CuPtTe4 (P2/m) by r2SCAN+rVV10 -> real permittivity ε′ at 633 nm -16, absorptive part ε2 of the complex permittivity for 633 nm light 23
Y6CSe2S3 (C2/m) by DFT (r2SCAN) -> real permittivity ε′ at 633 nm -2.2, absorptive part ε2 of the complex permittivity for 633 nm light 3.3